First-principles data

compound  symmetry  method  result
Hf4Mo2CN5  P-3m1  PBEsol  unit cell volume 131.2 Å³; number of formula units Z 1; volume per atom 10.94 Å³
PrAlH6  R-3m  r2SCAN  unit cell volume (hexagonal axes, 24 atoms) 226.3 Å³; volume per atom 9.430 Å³
trigonal NaSnC6  P-3m1  r2SCAN+rVV10  unit cell volume 222.1 Å³; number of formula units Z 2; volume per atom 13.88 Å³
1:2 ordered perovskite Ba3MgTa2O9  -  AM05  unit cell volume (15 atoms) 203.8 Å³; volume per atom 13.59 Å³
PtPb2  Fm-3m  r2SCAN  unit cell volume 308.4 Å³; number of atoms in the cell 12
tetragonal RhZnBi4  P4/mmm  r2SCAN+SOC  unit cell volume (6 atoms) 161.1 Å³
cubic Be5Cu  F-43m  r2SCAN  unit cell volume 203.2 Å³; number of atoms in the cell 24; volume per atom 8.469 Å³
trigonal NaIrS2  P-3m1  HSE06  unit cell volume 71.62 Å³; number of formula units Z 1